Simulation summary

K3Ca2USe6 (C2/m) by r2SCAN+rVV10 shifted to the HSE06 gap -> refractive index at 589 nm (perpendicular to the ab plane) 2.28, refractive index at 589 nm (at 4° from b) 2.41, refractive index at 589 nm (at 4° from a) 2.41
RbLa2CuS4 (Cmcm) by r2SCAN+rVV10 shifted to the HSE06 gap -> refractive index at 589 nm (along a) 2.50, refractive index at 589 nm (along b) 2.44, refractive index at 589 nm (along c) 2.61